Q: What does MACE-MPA-0 (machine-learned potential) give for rhombohedral Ba2AuS2Br (space group R-3m)?
A: The unit-cell volume (hexagonal axes) is 680.9 Å³ and the number of atoms in the cell is 18.

Task: estimate the r²SCAN result for tetragonal IrGaAl4 (space group I4_1/amd).
Answer: unit-cell volume (24 atoms) 419.0 Å³ and volume per atom 17.46 Å³

Q: What does DFT-LDA give for orthorhombic CsRbCaFI3 (space group Imm2)?
A: The conventional cell volume (14 atoms) is 505.1 Å³ and the volume per atom is 36.08 Å³.

Task: estimate the r2SCAN+rVV10 result for monoclinic rubidium disilicate (space group C2/c).
Answer: unit cell volume 1222 Å³ and number of atoms in the cell 72

Task: estimate the PET-OMat-S (machine-learned potential) result for rhombohedral InGa3AlSb5 (space group R3m).
Answer: volume of the unit cell (hexagonal axes) 940.6 Å³ and number of formula units Z 3

Q: What does OFR2 give for trigonal ZrSn2O6 (space group P-31m)?
A: The unit cell volume (9 atoms) is 110.0 Å³.

Q: What does HISS give for tetragonal CGe2Pb5 (space group I-42m)?
A: The cell volume (Z = 2) is 463.9 Å³ and the volume per atom is 29.00 Å³.

Task: estimate the r²SCAN result for tetragonal Cs2SrF4 (space group I4/mmm).
Answer: cell volume (14 atoms) 334.9 Å³

Task: estimate the BLYP result for orthorhombic Hf3Pt5 (space group Pbam).
Answer: unit cell volume (Z = 2) 297.2 Å³

Q: What does r2SCANh give for Li2CdSi2Te2Se4 (space group Fdd2)?
A: The volume of the unit cell (Z = 8) is 2350 Å³.

Task: estimate the r²SCAN result for Nb3Pd2Pt5Au2 (space group Cm).
Answer: volume of the conventional unit cell (48 atoms) 767.5 Å³ and volume per atom 15.99 Å³

Task: estimate the DFT-LDA result for trigonal In4NP2Bi (space group P3m1).
Answer: unit cell volume (Z = 1) 197.0 Å³

Task: estimate the GGA-PBEsol result for PtCoGeSi (space group Pmn21).
Answer: cell volume V 110.6 Å³ and number of atoms in the cell 8

Task: estimate the r2SCAN+D4 result for triclinic NbS2F2 (space group P-1).
Answer: cell volume (Z = 2) 168.3 Å³

Q: What does r2SCAN+rVV10 give for triclinic Ca3TaF11 (space group P-1)?
A: The volume of the conventional unit cell (30 atoms) is 369.0 Å³.

Q: What does r²SCAN give for monoclinic Pt4AlGe2Si (space group P2_1)?
A: The unit cell volume is 253.1 Å³ and the number of formula units Z is 2.

Task: estimate the r2SCAN+rVV10 result for monoclinic LiTl3Ga2I6 (space group C2/m).
Answer: unit cell volume (24 atoms) 877.9 Å³ and volume per atom 36.58 Å³

Task: estimate the GGA-PBE result for tetragonal MgPd (space group P4/mmm).
Answer: volume of the conventional unit cell (Z = 1) 32.32 Å³ and volume per atom 16.16 Å³

Q: What does RPBE give for InSb2S4Cl (space group C2/m) (remark: it relaxed far from the starting structure)?
A: The unit cell volume is 1066 Å³ and the number of formula units Z is 4.

Task: estimate the MACE-MPA-0 (machine-learned potential) result for cubic MgAl3O (space group Pm-3m).
Answer: unit cell volume (5 atoms) 74.51 Å³ and volume per atom 14.90 Å³

Task: estimate the r²SCAN result for trigonal InTaN (space group P-3m1).
Answer: volume of the unit cell (6 atoms) 102.1 Å³ and volume per atom 17.01 Å³

Task: estimate the HSEsol result for trigonal In2GaTe2Se (space group P-3m1).
Answer: cell volume (6 atoms) 154.5 Å³

Q: What does r2SCAN+rVV10 give for tetragonal Ru2IrO7 (space group P4_2/mmc)?
A: The unit cell volume is 218.0 Å³, the number of atoms in the cell is 20 and the volume per atom is 10.90 Å³.

Q: What does r2SCAN+D3(BJ)-ATM give for orthorhombic ordered MgSe0.125Te0.875 (space group Pmm2)?
A: The cell volume is 516.7 Å³ and the number of atoms in the cell is 16.